SrGaAlS₄ (space group P4/nbm), Al vacancy by r2SCAN with HSE06 band edges (remark: further charges may be stable) → (2-/3-) charge transition level above the VBM 2.76 eV, (2-/3-) charge transition level below the CBM 0.98 eV
Ca₃PtZn (space group P2₁/c) by r2SCAN → V/N 26.7 Å³/atom
CmSi₂ (space group I4₁/amd) by r2SCAN → zz component of the Si electric-field-gradient tensor in its principal axis system -2.54 ×10²¹ V/m², silicon electric field gradient (EFG) asymmetry parameter 0.07
RbCuSe (space group P63/mmc) by PET-OMat-S (machine-learned potential) → formation energy -0.65 eV atom⁻¹
Co₅Ir (space group Pmmn) by r2SCAN → free-carrier plasma frequency 5.66 eV, rms band velocity at the Fermi level 4.61 ×10⁵ m/s, resistivity–mean free path product (ρλ) 8.29 ×10⁻¹⁶ Ω m², min. plasma freq. 5.61 eV, plasma frequency along the direction where it is highest 5.76 eV, ρ0λ along the best axis 7.60 ×10⁻¹⁶ Ω m²
Ag₁₂Sn₃Sb (space group Fmm2) by r2SCAN → formation energy 0.02 eV atom⁻¹
AlCrCl₆ (space group C2) by spin-polarised G₀W₀@HSE06 (with r2SCAN+U's spin-orbit coupling added) → exchange splitting of the conduction band minimum from G0W0 on top of HSE06 including spin-orbit coupling 1.04 eV, fundamental gap from one-shot GW on top of HSE06 including spin–orbit effects 5.47 eV, separation between the CBM and the lowest empty d state in spin-orbit-corrected one-shot GW starting from HSE06 0.00 eV
CoSnCl₂F₄ (space group P-1) by HSEsol → V/N 18.2 Å³/atom
NaAs3 (space group R-3m) by PBEsol → min. optical phonon freq. at Γ (imag. as negative) -84.19 1/cm
Ba₂La₂Si₄O₁₃ (space group P-1) by HSE06 → calculated smallest valence-to-conduction band separation at the same k-point 6.93 eV, calculated Eg^SOC 6.86 eV
YScZn₂ (space group P4/mmm) by r2SCAN → zz component of the Y electric-field-gradient tensor in its principal axis system -3.20 ×10²¹ V/m², yttrium electric field gradient (EFG) asymmetry parameter 0.00, zz component of the Sc electric-field-gradient tensor in its principal axis system 1.36 ×10²¹ V/m², scandium electric field gradient (EFG) asymmetry parameter 0.00, size of the Sc NMR quadrupolar coupling CQ 7.24 MHz, position of the highest-frequency peak in the scandium NQR spectrum 1.55 MHz
In₂Te₃ (space group Imm2), T = 600 K by r2SCAN+rVV10 → heat-carrier mean free path (median) 6.7 nm, median vg (heat carriers) 1.2 km s⁻¹, median heat-carrier lifetime 6.2 ps
CaAs₂O₆ (space group P6₃/mcm) by r2SCAN → high-frequency dielectric constant 3.33, ε_ion 6.09, optical index n 1.82, optical anisotropy Δn 0.165, R (below Eg) 0.085, electronic polarisability 10.8 Å³ per formula unit [expt.: CaAs2O6 (P-31m): refractive index 1.635 (at 589 nm, greatest principal value)]
SrMnGe₃ (space group P6₃/mmc) by r2SCAN → perceptual lightness L* 80, redness (a*) -1, CIE b* 2, chroma in the CIE L*a*b* colour space 3
CuRhTe₄ (space group P2/m) by r2SCAN+rVV10 → crystal density 7.53 g/cm³, E_compound − E_competing phases 7 meV per atom, cohesive energy (E_coh) 3.57 eV atom⁻¹, density of states at the Fermi level 0.34 per eV per atom
HfTiN2 (space group I41/amd) by r2SCAN → ħω_p,a 7.8 eV, Drude plasma energy ħω_p in the c direction 6.2 eV
Ti₅MoAl₂ (space group I4/mmm) by r2SCAN → K0 130 GPa
FeAsS (space group P2₁/c) by r2SCAN → αe 0.411, electron polaron binding energy 19 meV, electron polaron mass 2.8 m_0, average ħω_LO 47 meV
La₃Ru₄Si₁₂ (space group Cmce) by r2SCAN → (ρλ)_max (worst transport axis) 59.3 ×10⁻¹⁶ Ω m²
CaNi₄Ge₆ (space group I-42m) by r2SCAN → average Bader volume per Ca atom 12.9 Å3, average Bader volume per Ni atom 12.7 Å3, average Bader volume per Ge atom 18.1 Å3
Zr4CuGe (space group P4/mcc) by r2SCAN → 300 K resistivity of 8-nm-wide square nanowires calculated with the r²SCAN functional 71.0 μΩ cm
TeO₂ (space group Fdd2), biaxial ε∥ = +3%, (001) plane by HSE06+BSE → EB of the lowest-lying direct exciton 0.466 eV, energy of the first bright exciton 4.334 eV, n(589 nm) with excitonic effects 2.362 [expt.: unstrained TeO2 (paratellurite, P41212): refractive index 2.41 (single crystal)]
NbAgGa₂ (space group P4/mmm) by r2SCAN → rigidity modulus 63.5 GPa, Young's modulus (Y) 165 GPa, Poisson's ratio 0.30, crystal density 8.74 g/cm³, hydrostatic bulk modulus 139 GPa, universal anisotropy index A^U 0.19
Ag4Hg3Sn2Se9 (space group P1) by r2SCAN+rVV10 → hole effective mass at 14° from the b axis 0.47 m_0, effective mass of holes at an angle of 17° to [11−1] 2.0 m_0, effective mass of holes at an angle of 13° to [111] 3.6 m_0
Sr₂AgUS₅ (space group Cmc2₁) by r2SCAN+rVV10 → closest Ag–S contact distance 2.44 Å, closest U–S contact distance 2.52 Å, closest Sr–S contact distance 2.90 Å
Ti₃Fe₄Ga (space group P4/mmm) by r2SCAN → μ_Ga -0.09 μB
olivine CoPO₄ by r2SCAN+U → root-mean-square displacement of cobalt atoms along a at 298 K 0.072 Å, root-mean-square displacement of cobalt atoms along b at 298 K 0.077 Å, root mean square atomic displacement (Co, ∥ c, 298 K) 0.070 Å, root-mean-square displacement of phosphorus atoms along a at 298 K 0.064 Å, root-mean-square displacement of phosphorus atoms along b at 298 K 0.067 Å, root mean square atomic displacement (P, ∥ c, 298 K) 0.069 Å
Fe₃C(010)/YCrO₃(110) interface by r2SCAN+rVV10 (remark: this method failed a lab check: work of separation) → work of separation (WoS) 1.87 J/m²
Cr(110) on CaO(001) (rock salt structure) by r2SCAN+rVV10 with HSE06 band edges → Schottky barrier to the conduction band 2.01 eV
cubic CdSe(110)/Sr₃BiN(110) interface by r2SCAN+rVV10 → work of separation (WoS) 1.15 J/m², shortest interatomic distance across the interface 2.23 Å, interfacial dipole 3.03 eV
Ho2SbO2 (space group I4/mmm), 121Sb Mössbauer spectrum by r2SCAN → Sb isomer shift relative to InSb -0.48 mm/s, Sb Mössbauer quadrupole coupling constant e²qQ 16.42 mm/s, zz component of the Sb electric-field-gradient tensor in its principal axis system -37.4 ×10²¹ V/m², antimony electric field gradient (EFG) asymmetry parameter 0.00
Zr₃Co₈Ni (space group R3m) by r2SCAN → closest Co–Co contact distance 2.38 Å, closest Zr–Co contact distance 2.68 Å, closest Co–Ni contact distance 2.70 Å